Simulation summary

With LDA, we obtain for Ca3SnPb2Se6 (C2/m) (remark: doubtful: it includes the strain energy of another functional's geometry) an excess enthalpy over a mechanical mixture of P4/mmm CaPbSe2 and P4/mmm CaSnSe2 of 0.481 meV atom⁻¹.